Computed values

K2NaPuF8 (I4/mmm) was studied in DFT (r2SCAN), where its E above hull equals 16 meV/atom, its cohesive energy E_c equals 4.39 eV per atom, its density equals 4.44 g/cc and its formation energy per atom including spin-orbit coupling equals -3.326 eV per atom.

Na2SrBiH (P4/mmm) was studied in r2SCAN+rVV10, where its E above hull equals 24 meV/atom, its cohesive energy E_c equals 2.47 eV per atom, its density equals 4.68 g/cc and its formation energy per atom including spin-orbit coupling equals -0.641 eV per atom.

Li6H4O (Cmcm) was studied in DFT (r2SCAN), where its E above hull equals 55 meV/atom, its cohesive energy E_c equals 2.79 eV per atom and its density equals 1.13 g/cc.

Cu3ScTe3 (R-3) was studied in DFT (r2SCAN), where its E above hull equals 48 meV/atom, its cohesive energy E_c equals 3.73 eV per atom, its density equals 6.50 g/cc and its formation energy per atom including spin-orbit coupling equals -0.506 eV per atom.

Tm2NCl3 (C2/m) was studied in r2SCAN+rVV10 (remark: 4f levels left out), where its E above hull equals 0.0 meV/atom and its density equals 5.99 g/cc.

NaNbOBr4 (C2) was studied in r2SCAN+rVV10, where its E above hull equals 23 meV/atom, its cohesive energy E_c equals 3.99 eV per atom and its density equals 4.16 g/cc.

Within r2SCAN+rVV10, C12H11Fe2NO8S2 (P-1) is found to have an E above hull of 276 meV/atom, a cohesive energy E_c of 4.95 eV per atom and a density of 1.89 g/cc.

Sr2AlH7 (C2/c) was studied in DFT (r2SCAN), where its E above hull equals 0.0 meV/atom, its cohesive energy E_c equals 2.86 eV per atom and its density equals 2.91 g/cc.

Within DFT (r2SCAN), Na3Pa2NbN6 (C2/m) is found to have an E above hull of 29 meV/atom, a cohesive energy E_c of 5.52 eV per atom, a density of 6.86 g/cc and a formation energy per atom including spin-orbit coupling of -1.278 eV per atom.

Fr3OsH7 (Fmm2) was studied in DFT (r2SCAN), where its E above hull equals 0.0 meV/atom, its density equals 6.93 g/cc and its formation energy per atom including spin-orbit coupling equals -0.282 eV per atom.

BaPd3F9 (C2221) was studied in DFT (r2SCAN), where its E above hull equals 85 meV/atom, its cohesive energy E_c equals 3.73 eV per atom and its density equals 5.04 g/cc.

Within r2SCAN+rVV10, C7H8O9PbS (P-1) is found to have an E above hull of 122 meV/atom, a cohesive energy E_c of 4.85 eV per atom, a density of 3.10 g/cc and a formation energy per atom including spin-orbit coupling of -0.815 eV per atom.

Rb2B2Se7 (C2/c) was studied in r2SCAN+rVV10, where its E above hull equals 0.0 meV/atom, its cohesive energy E_c equals 3.63 eV per atom and its density equals 4.10 g/cc.

In experiments on LaP2 (Cc), the density is 4.86 g/cm³ (high-temperature LaAs2 type, single crystal). LaP2 (Cc) was studied in DFT (r2SCAN), where its E above hull equals 0.0 meV/atom, its cohesive energy E_c equals 4.84 eV per atom and its density equals 4.78 g/cc.

Within r2SCAN+U, Rb3Ni2PaO6 (C2/m) is found to have an E above hull of 130 meV/atom, a density of 6.52 g/cc and a formation energy per atom including spin-orbit coupling of -2.090 eV per atom.

Sr(SH)2·2H2O (C2/m) was studied in r2SCAN+rVV10, where its E above hull equals 24 meV/atom, its cohesive energy E_c equals 3.59 eV per atom and its density equals 2.24 g/cc.

Within r2SCAN+rVV10, RbNbS6 (Cc) is found to have an E above hull of 0.0 meV/atom, a cohesive energy E_c of 4.10 eV per atom and a density of 3.07 g/cc.

NaHgGaBr4 (C2/m) was studied in r2SCAN+rVV10, where its E above hull equals 87 meV/atom, its cohesive energy E_c equals 2.53 eV per atom, its density equals 4.46 g/cc and its formation energy per atom including spin-orbit coupling equals -0.967 eV per atom.

C15H12N4O4S (P-1) was studied in r2SCAN+rVV10, where its E above hull equals 317 meV/atom, its cohesive energy E_c equals 5.05 eV per atom and its density equals 1.58 g/cc.

Within DFT (r2SCAN), LaZnPO (R-3m) is found to have an E above hull of 0.0 meV/atom, a cohesive energy E_c of 5.00 eV per atom and a density of 5.64 g/cc.

Within r2SCAN+rVV10, K2GeTeS2 (C2/m) is found to have an E above hull of 14 meV/atom, a cohesive energy E_c of 3.41 eV per atom, a density of 3.10 g/cc and a formation energy per atom including spin-orbit coupling of -0.979 eV per atom.

Cd2Os2O7 (Fd-3m) was studied in DFT (r2SCAN), where its E above hull equals 0.0 meV/atom, its cohesive energy E_c equals 4.72 eV per atom, its density equals 8.99 g/cc and its formation energy per atom including spin-orbit coupling equals -1.246 eV per atom.

Cs3NaBe2Cl8 (P-3m1) was studied in r2SCAN+rVV10, where its E above hull equals 11 meV/atom, its cohesive energy E_c equals 3.67 eV per atom and its density equals 3.05 g/cc.

C5H3BrOS (P21/c) was studied in r2SCAN+rVV10, where its E above hull equals 317 meV/atom, its cohesive energy E_c equals 4.87 eV per atom and its density equals 2.18 g/cc.